DFT results

We ran DFT (PBEsol) on TaC2 [P6/mmm] and found that its volume is 8.9 Å³ per atom.
We ran DFT (r2SCAN) on LiReO₄ [#13] and found that its density is 6.48 g/cm³, its energy above competing phases is 47 meV/atom and its cohesive energy is 5.36 eV/atom. Experimentally, LiReO4 (phase not stated) has a density of 4.61 g/cm³.